Calculated properties

## cubic Y-Cu-Au compound Y₂CuAu (#225)
DFT-PBEsol results
lattice constant a: 6.990 Å
density: 8.524 g/cm³
mean distance to the nearest neighbour: 3.027 Å

## tetragonal CsSrBr₂Cl (#123)
r²SCAN + SOC results
valence spin splitting: 0.00 meV
valence spin splitting coefficient α: 0.00 eV Å
conduction spin splitting: 0.00 meV
conduction spin splitting coefficient α: 0.00 eV Å

## tetragonal CuMg₃₀NbO₃₂ (copper magnesium niobium oxide) (#123)
DFT-r2SCAN results
electron density of states mass: 14 m_e
effective density of conduction states at 300 K: 1.4e+21 per cm³
distance to the next conduction band: 0.00 eV
hole density of states mass: 19 m_e
effective density of valence states at 300 K: 2e+21 per cm³
distance to the next valence band: 1.12 eV

## MgTiPd2Ga2 (P-3m1)
DFT-r2SCAN results
bulk modulus: 105 GPa

## CuSi2N3 (Cmc21)
GW (G0W0 from r²SCAN) results
calculated band gap: 2.97 eV

## C6H15Cl2N (P-1)
r²SCAN+rVV10 results
electrons per atom (filled shells, Cl 3p): 5.4
band centre from the valence band top (filled shells, Cl 3p): -1.16 eV

## tetragonal Cu₉In₁₁Se₂₀ (copper indium selenide) (#82)
DFT-HSE06 results
calculated band gap: 0.34 eV

## BaMnTeO6 (P312), at 600 K
r²SCAN+U results
frequency below which heat is carried in 100 nm grains (50%): 84 cm-1
frequency below which heat is carried in 100 nm grains (90%): 311 cm-1

## trigonal SnGe₇Pb₄ (#156)
HISS results
calculated band gap: 0.00 eV

## orthorhombic BaMn₃(PO₄)₃ (#74)
r²SCAN+U results
vibrational free energy (50 K): 84 meV/atom
vibrational free energy (100 K): 82 meV/atom
vibrational free energy (200 K): 74 meV/atom
vibrational free energy (298 K): 58 meV/atom
vibrational free energy (600 K): -21 meV/atom
vibrational free energy (1000 K): -178 meV/atom

## ScZrAu2Ga2 (P-6m2), (10-11) surface, ending in Zr over Ga
DFT-r2SCAN results
work function: 3.78 eV

## tetragonal Y-Pt-Zn compound YPt₆Zn (#123)
DFT-r2SCAN results
reflectance (450 nm): 65 %
reflectance (550 nm): 57 %
reflectance (633 nm): 51 %
reflectance (650 nm): 51 %